1. rhombohedral Zn$_{2}$FeSbO$_{6}$ in R3: r²SCAN+U average iron spin moment with its induced spin polarisation included 5 μB
2. hexagonal Fe$_{3}$Al$_{9}$Si in P6$_{3}$/mmc: r2SCAN average iron spin moment with its induced spin polarisation included 1.19 μB
3. monoclinic C$_{2}$H$_{12}$Fe$_{2}$N$_{2}$O$_{10}$P$_{2}$ in P2$_{1}$/c: r²SCAN+U+rVV10 average iron spin moment with its induced spin polarisation included 5 μB
4. NbMoS4 in P-6m2: r2SCAN average niobium spin moment with its induced spin polarisation included 1.27 μB